First-principles data

formula; space group; method; remark; result
CeThS4; P4/mmm; r²SCAN shifted to the HSE06 gap; -; "calculated onset–gap separation (E_onset − E_gap) 0.42 eV; photon energy hν at the 10 per micron onset of direct absorption 2.13 eV; α at 589 nm (direct transitions only) 6.1 per μm; photovoltaic efficiency limit of a 0.5 μm film from direct optical transitions 17.2 %"
paraelectric SbSI; Pnma; r²SCAN+rVV10 shifted to the HSE06 gap; -; "calculated onset–gap separation (E_onset − E_gap) 0.15 eV; photon energy hν at the 10 per micron onset of direct absorption 2.58 eV; α at 589 nm (direct transitions only) 0.00 per μm; photovoltaic efficiency limit of a 0.5 μm film from direct optical transitions 13.3 %"
monoclinic FeGe2MgO6; P2_1/c, No. 14; r²SCAN+U shifted to the HSE06 gap; -; "calculated onset–gap separation (E_onset − E_gap) 1.90 eV; photon energy hν at the 10 per micron onset of direct absorption 4.98 eV; α at 589 nm (direct transitions only) 0.018 per μm; photovoltaic efficiency limit of a 0.5 μm film from direct optical transitions 2.1 %"
Tb6IrBr10; P-1; r²SCAN+rVV10 shifted to the HSE06 gap; 4f levels left out; "calculated onset–gap separation (E_onset − E_gap) 0.09 eV; α at 589 nm (direct transitions only) 16 per μm; photovoltaic efficiency limit of a 0.5 μm film from direct optical transitions 8.5 %"
trigonal Ba6Br2ClP3; P-3m1, No. 164; r²SCAN+rVV10 shifted to the HSE06 gap; -; "calculated onset–gap separation (E_onset − E_gap) 0.01 eV; photon energy hν at the 10 per micron onset of direct absorption 2.54 eV; α at 589 nm (direct transitions only) 6.0 per μm; photovoltaic efficiency limit of a 0.5 μm film from direct optical transitions 25.0 %"
tetragonal BCuHg2S4; I-4, No. 82; r²SCAN shifted to the HSE06 gap; -; "calculated onset–gap separation (E_onset − E_gap) 0.02 eV; photon energy hν at the 10 per micron onset of direct absorption 2.30 eV; α at 589 nm (direct transitions only) 7.7 per μm; photovoltaic efficiency limit of a 0.5 μm film from direct optical transitions 31.8 %"
CsRbRuO4; P21/m; r²SCAN shifted to the HSE06 gap; -; "calculated onset–gap separation (E_onset − E_gap) 0.06 eV; photon energy hν at the 10 per micron onset of direct absorption 3.59 eV; α at 589 nm (direct transitions only) 0.00 per μm; photovoltaic efficiency limit of a 0.5 μm film from direct optical transitions 3.9 %"
monoclinic As2K4Se5; P2_1/c, No. 14; r²SCAN+rVV10 shifted to the HSE06 gap; -; "calculated onset–gap separation (E_onset − E_gap) 0.02 eV; photon energy hν at the 10 per micron onset of direct absorption 2.17 eV; photovoltaic efficiency limit of a 0.5 μm film from direct optical transitions 20.9 %"
Ba2Ag2CuZnF14; C2/c; r²SCAN shifted to the HSE06 gap; -; "calculated onset–gap separation (E_onset − E_gap) 0.00 eV; photon energy hν at the 10 per micron onset of direct absorption 0.52 eV; α at 589 nm (direct transitions only) 3.5 per μm"
bowieite (dirhodium trisulfide); -; r²SCAN shifted to the HSE06 gap; -; "calculated onset–gap separation (E_onset − E_gap) 0.43 eV; photon energy hν at the 10 per micron onset of direct absorption 1.86 eV; α at 589 nm (direct transitions only) 24 per μm; photovoltaic efficiency limit of a 0.5 μm film from direct optical transitions 22.4 %"
Ba4Co6F19; C2; r²SCAN+U shifted to the HSE06 gap; -; "calculated onset–gap separation (E_onset − E_gap) 0.05 eV; photon energy hν at the 10 per micron onset of direct absorption 2.09 eV"
BaTeF; C2/m; r²SCAN+rVV10 shifted to the HSE06 gap; -; "calculated onset–gap separation (E_onset − E_gap) 0.32 eV; photon energy hν at the 10 per micron onset of direct absorption 2.85 eV; α at 589 nm (direct transitions only) 0.00 per μm; photovoltaic efficiency limit of a 0.5 μm film from direct optical transitions 9.0 %"
tetragonal gadolinium oxytelluride; I4/mmm, No. 139; r²SCAN shifted to the HSE06 gap; -; "calculated onset–gap separation (E_onset − E_gap) 0.75 eV; photon energy hν at the 10 per micron onset of direct absorption 2.85 eV; α at 589 nm (direct transitions only) 0.00 per μm; photovoltaic efficiency limit of a 0.5 μm film from direct optical transitions 5.7 %"
monoclinic ordered TiI1.5Cl1.5; Pm, No. 6; r²SCAN+U+rVV10 shifted to the HSE06 gap; -; "calculated onset–gap separation (E_onset − E_gap) 0.09 eV; photon energy hν at the 10 per micron onset of direct absorption 2.97 eV; α at 589 nm (direct transitions only) 0.00 per μm; photovoltaic efficiency limit of a 0.5 μm film from direct optical transitions 14.1 %"
orthorhombic BiFrPb; Imm2, No. 44; r²SCAN+rVV10 shifted to the HSE06 gap; -; "calculated onset–gap separation (E_onset − E_gap) 0.46 eV; photon energy hν at the 10 per micron onset of direct absorption 1.62 eV; α at 589 nm (direct transitions only) 68 per μm; photovoltaic efficiency limit of a 0.5 μm film from direct optical transitions 19.1 %"
Rb2NbBr4Cl2; I4/mmm; r²SCAN+rVV10 shifted to the HSE06 gap; -; "calculated onset–gap separation (E_onset − E_gap) 0.26 eV; photon energy hν at the 10 per micron onset of direct absorption 3.02 eV; α at 589 nm (direct transitions only) 0.042 per μm; photovoltaic efficiency limit of a 0.5 μm film from direct optical transitions 4.5 %"